Simulation summary

| Formula | Symmetry | Method | Result |
|---|---|---|---|
| Cu2GaZn3 | #115 | r²SCAN | unit cell volume (Z = 1) 92.43 Å³; volume per atom 15.41 Å³ |
| β-MoSi2 | - | PET-OMat-S+D3(BJ) (machine-learned potential) | unit cell volume (9 atoms) 117.6 Å³; volume per atom 13.07 Å³ |
| Y3O2NS | #186 | HSE | unit cell volume (Z = 2) 235.6 Å³ |
| Hf2TiN3 | #12 | GGA-PBEsol | unit cell volume (Z = 4) 257.9 Å³ |
| antiperovskite Nd3TlN | - | r²SCAN | unit cell volume 126.6 Å³; number of formula units Z 1 |
| SnO2 | #180 | GGA-PBEsol | unit cell volume (Z = 3) 203.6 Å³ |
| Pt | #225 | CHGNet 0.3.0 (machine-learned potential) | unit cell volume (4 atoms) 62.87 Å³ |
| MgNi5B2 | #71 | r²SCAN | unit cell volume 165.8 Å³; number of formula units Z 2 |
| K3Er3SnS8 | #166 | r2SCAN+rVV10 | unit cell volume (hexagonal axes, 45 atoms) 1174 Å³ |
| Cd4MgSTe4 | R3m | PET-OMAD-S (machine-learned potential) | unit cell volume (hexagonal axes) 960.7 Å³; number of formula units Z 3 |
| GaAlSb2 | #115 | rSCAN | unit cell volume 116.4 Å³; number of formula units Z 1; volume per atom 29.10 Å³ |
| Mo9S2 | #139 | r2SCAN+rVV10 | unit cell volume 350.0 Å³; number of formula units Z 2 |
| LiMn(CO3)2 | #2 | HSE | unit cell volume (Z = 1) 94.20 Å³ |
| NiTi3 | #166 | PET-OMAD-S (machine-learned potential) | unit cell volume (hexagonal axes, Z = 3) 177.7 Å³ |
| Ca4BiAsN | #107 | r2SCAN+rVV10 | unit cell volume 347.2 Å³; number of atoms in the cell 14 |
| Ba2SnTiO6 | #123 | rigid-ion Morse (force field) | unit cell volume 134.2 Å³; number of formula units Z 1 |
| RuRhPt2 | P4/mmm | PET-OMAD-S (machine-learned potential) | unit cell volume (Z = 1) 56.60 Å³ |
| NaBaAs | P-62m | GGA-PBE | unit cell volume (Z = 3) 276.4 Å³ |
| Si2(CN2)N2 | #41 | r2SCAN+rVV10 | unit cell volume (28 atoms) 366.5 Å³ |
| YAgO2 | #194 | HSE | unit cell volume 132.0 Å³; number of formula units Z 2 |
| Pd6SbTe2 | #107 | HISS | unit cell volume 340.9 Å³; number of formula units Z 2 |
| Mo2CoNi | #47 | r²SCAN | unit cell volume 51.92 Å³; number of formula units Z 1 |
| half-Heusler HfRhAs | F-43m | PET-OMat-S (machine-learned potential) | unit cell volume 224.5 Å³; number of atoms in the cell 12; volume per atom 18.71 Å³ |
| Sc3InN4 | #11 | GGA-PBE | unit cell volume (16 atoms) 190.6 Å³; volume per atom 11.91 Å³ |
| Y6CoIn2 | #44 | r²SCAN | unit cell volume 994.0 Å³; number of atoms in the cell 36 |
| CsTe3I | #2 | r²SCAN | unit cell volume 3874 Å³; number of formula units Z 16; volume per atom 48.43 Å³ |
| RbTl3Ca8CoTa9NbSbO39 | P1 | r²SCAN | unit cell volume 895.2 Å³; number of formula units Z 1 |
| Cs2NpNb3O12 | #166 | r²SCAN | unit cell volume (hexagonal axes, Z = 3) 896.4 Å³ |
| K3HI2 | #123 | PBE+D3 | unit cell volume 258.0 Å³; number of formula units Z 1 |
| Al4CoRu3 | Im-3m | PET-MAD-S 1.6 (machine-learned potential) | unit cell volume 205.6 Å³; number of formula units Z 2 |
| Cd2ZnSeTe2 | P3m1 | Stillinger-Weber (force field) | unit cell volume (6 atoms) 179.8 Å³; volume per atom 29.96 Å³ |
| L12 Fe3Ga | Pm-3m | revTPSS | unit cell volume (4 atoms) 46.77 Å³ |